Calculated properties

compound; space group; functional; remark; result
Ga3ZnON3; P1; derived from a search for surface states (r²SCAN); may differ on a face or cut of like energy; share of the crystal's semilocal gap that the face keeps 86 %
FeMnMg30O32; P4/mmm; r²SCAN+U; -; "mean Bader charge (Mg) 1.74 e; mean Bader charge (Mn) 1.46 e; mean Bader charge (Fe) 1.39 e; mean Bader charge (O) -1.72 e"